DFT results

Q: What does r²SCAN give for Mg$_{2}$GaSbN$_{4}$ (space group Pmn2$_{1}$, orthorhombic)?
A: The unit cell volume is 205.4 Å³ and the number of formula units Z is 2.